DFT results

crystal, functional, remark, result
BaSe(100) [Fm-3m]/AgSbF6(100) [Ia-3] junction, r²SCAN+rVV10, -, work of separation 0.88 J m⁻²; shortest distance across the interface 2.43 angstrom; interfacial dipole shift -0.85 eV
NbN(10-10) [P-6m2]/KTaO3(100) [Pm-3m] junction, r²SCAN+rVV10, this method failed a lab check: work of separation, work of separation 0.784 J m⁻²